compound, space group, system, method, result
Y₂PtAu, Fm3̄m, -, LAK, density of states within about 0.2 eV of the Fermi level 0.617 states/eV per atom; mean Fermi velocity 6.547 10⁵ m/s
B2 ScAu, -, "(110) facet, 9.5 Å slab", GGA-PBEsol, density of states within about 0.2 eV of the Fermi level 0.930 states/eV per atom
PdTe5, P2/m, +1.8% shear strain between [100] and [010], GGA-PBEsol, density of states within about 0.2 eV of the Fermi level 0.435 states/eV per atom; energy relative to the unstrained cell 1.124 meV/atom; shear stress 0.684 GPa
YHg₂Ga₂, I4/mmm, lattice fixed to that of YZn₂Ga₂, WC, density of states within about 0.2 eV of the Fermi level 0.249 states/eV per atom
A15 Cr₃Ir, -, -, r2SCAN+rVV10, density of states within about 0.2 eV of the Fermi level 1.417 states/eV per atom
Pd₂Cu₃, I4/mmm, -, GGA-PBEsol, density of states within about 0.2 eV of the Fermi level 0.311 states/eV per atom
Cr3C2, R-3c, -, GGA-PBEsol, density of states within about 0.2 eV of the Fermi level 1.160 states/eV per atom
Cu₃In, I4/mmm, -, HSE06, density of states within about 0.2 eV of the Fermi level 0.225 states/eV per atom; mean Fermi velocity 15.16 10⁵ m/s
Y₄AsS₃, I4/mmm, lattice fixed to that of Y₄SbS₃, r²SCAN, density of states within about 0.2 eV of the Fermi level 0.422 states/eV per atom
VTi2W3, P4/mmm, -, GGA-PBEsol, density of states within about 0.2 eV of the Fermi level 1.390 states/eV per atom; shear modulus (Hill average) 48.93 GPa; Young's modulus (Hill average) 136.6 GPa; elastic constant C11 297.8 GPa; elastic constant C12 191.2 GPa; elastic constant C13 176.9 GPa
HfPtGe, P6̄2m, "(101̄0) facet, 17.4 Å slab", HSE06, density of states within about 0.2 eV of the Fermi level 0.327 states/eV per atom
Hg₂Be₂S₃Te, P4mm, -, r2SCAN-L, density of states within about 0.2 eV of the Fermi level 0.321 states/eV per atom
IrAl₂, Fm3̄m, -, LDA, density of states within about 0.2 eV of the Fermi level 0.408 states/eV per atom; mean Fermi velocity 8.626 10⁵ m/s
LiPdH, P4/mmm, -, r2SCAN+SOC, density of states within about 0.2 eV of the Fermi level 0.137 states/eV per atom
Ti2PtCuAl2, P-6m2, -, GGA-PBEsol, density of states within about 0.2 eV of the Fermi level 0.825 states/eV per atom
TaNi₄Ga, C2/m, "(010) facet, 3.9 Å slab", HSEsol, density of states within about 0.2 eV of the Fermi level 0.480 states/eV per atom
W4Ru, I4/mmm, -, r²SCAN, "density of states within about 0.2 eV of the Fermi level 1.094 states/eV per atom; Drude plasma energy (mean over directions) 5.918 eV; Drude plasma energy (in the basal plane) 6.026 eV; Drude plasma energy (along c) 5.696 eV; resistivity times mean free path, ρλ (mean over directions) 6.656 10⁻¹⁶ Ω m²; resistivity times mean free path, ρλ (in the basal plane) 6.472 10⁻¹⁶ Ω m²"
Ca₂InGaN₂, P4mm, under 3 GPa pressure, vdW-DF3-opt1, density of states within about 0.2 eV of the Fermi level 0.139 states/eV per atom
CuAl₁₁, C2/m, "(100) facet, 14.5 Å slab", GGA-PBEsol, density of states within about 0.2 eV of the Fermi level 0.442 states/eV per atom
Mo₂Ag₂Cu, I4mm, under 12 GPa pressure, optB88-vdW, density of states within about 0.2 eV of the Fermi level 0.663 states/eV per atom
Zr₄TaN₄, I4/m, -, SCAN, density of states within about 0.2 eV of the Fermi level 0.289 states/eV per atom
Ta₃Mo₄, R3m, -, LDA, density of states within about 0.2 eV of the Fermi level 0.524 states/eV per atom
Ta₅Fe, P4/mmm, "(110) facet, 6.7 Å slab", HSE06, density of states within about 0.2 eV of the Fermi level 0.582 states/eV per atom; spin polarisation near the Fermi level -24.45 %; largest spin moment on one atom 2.746 μB
Ni₂Ge, P6̄2m, under biaxial strain of +2% in the (0001) plane, optB88-vdW, density of states within about 0.2 eV of the Fermi level 0.463 states/eV per atom
Mn₃N, P6̄m2, -, HSE06, density of states within about 0.2 eV of the Fermi level 0.370 states/eV per atom; mean Fermi velocity 5.079 10⁵ m/s
Ti₃B₄, Immm, -, rSCAN, density of states within about 0.2 eV of the Fermi level 0.316 states/eV per atom
MgLuPt₂Al₂, P3̄m1, lattice fixed to that of MgLaPt₂Al₂, GGA-PBEsol, "density of states within about 0.2 eV of the Fermi level 0.489 states/eV per atom; Drude plasma energy (mean over directions) 5.675 eV; Drude plasma energy (in the basal plane) 5.939 eV; Drude plasma energy (along c) 5.105 eV; resistivity times mean free path, ρλ (mean over directions) 11.34 10⁻¹⁶ Ω m²; resistivity times mean free path, ρλ (in the basal plane) 10.77 10⁻¹⁶ Ω m²"
IrPt, I4₁/amd, -, r²SCAN, density of states within about 0.2 eV of the Fermi level 1.025 states/eV per atom; mean Fermi velocity 4.869 10⁵ m/s
ScLaPt₂Al₂, P3̄m1, under 4 GPa pressure, r²SCAN, density of states within about 0.2 eV of the Fermi level 0.640 states/eV per atom
LaLuP₂, P4/mmm, -, HSE12s, density of states within about 0.2 eV of the Fermi level 0.039 states/eV per atom
HfNbCoGe2, C2/m, +2% biaxial strain in the (001) plane, LDA, density of states within about 0.2 eV of the Fermi level 0.604 states/eV per atom
CrPd₅Cu₂, I4/mmm, lattice fixed to that of CrNi₅Cu₂, GGA-PBEsol, density of states within about 0.2 eV of the Fermi level 0.698 states/eV per atom; spin polarisation near the Fermi level 27.90 %; shear modulus (Hill average) 176.5 GPa; Young's modulus (Hill average) 479.8 GPa; elastic constant C11 719.2 GPa; elastic constant C12 510.2 GPa